Calculations on K3NpO6H2 (Pccn) with r2SCAN yield a B0 of 36 GPa.